Simulation summary

Q: What does r2SCAN meta-GGA give for Pt4Ta2Zr2SiGe3 (P1) (2 + 2 superlattice)?
A: The mean distance from Ta to its 15 nearest neighbours is 3.038 Å.